First-principles data

We ran DFT (PBEsol) on tetragonal Mg4CsPAs2 (P4/mmm) (1.5 GPa) and found that its lowest optical phonon frequency at Γ (imaginary shown as negative) is 53.12 1/cm.
When Hf2PbC (P63/mmc) is calculated with PET-MAD-S 1.6 (machine-learned potential), the lowest optical phonon frequency at Γ (imaginary shown as negative) is 44.84 1/cm.
When monoclinic BiSb3STe5 (Pm) (-1.2% [001] uniaxial strain) is calculated with rVV10 (remark: doubtful: differences from other cells or methods may come from unequal k-meshes, smearings or other settings), the lowest optical phonon frequency at Γ (imaginary shown as negative) is 33.41 1/cm.
We ran DFT (LDA) on trigonal boron monoselenide (P-3m1) and found that its lowest optical phonon frequency at Γ (imaginary shown as negative) is 127.5 1/cm.
When orthorhombic GaZn2Cu (Pmm2) is calculated with DFT (PBEsol), the lowest optical phonon frequency at Γ (imaginary shown as negative) is 73.82 1/cm, the electron-phonon coupling strength λ is 0.383 and the electron mean free path λ (300 K) is 13.96 nm.
We ran EAM (force field) on rhombohedral PtNi (R-3m) ((10-10)-plane biaxial strain: +2.25%, cell clamped out of plane) and found that its lowest optical phonon frequency at Γ (imaginary shown as negative) is 99.42 1/cm.
We ran DFT (LDA) on tetragonal SnInRu2 (P4/mmm) and found that its lowest optical phonon frequency at Γ (imaginary shown as negative) is 92.14 1/cm.
When orthorhombic AlGaPSb (Pmc21) is calculated with SG4, the lowest optical phonon frequency at Γ (imaginary shown as negative) is 46.11 1/cm.